Simulation summary

Calculations on triclinic Co2Ni3Pt5Cu6 (space group P1, triclinic) (P1 order with 62% unlike pairs) with BEEF-vdW (remark: doubtful: it includes the strain energy of another functional's geometry) yield an energy relative to the P1 ordering with 59% unlike pairs of 3.107 meV/atom.